First-principles data

Formula	Symmetry	Method	DOS(EF) (with SOC) [per eV per atom]
Pd6Ag2Au	Fmmm	r2SCAN	0.93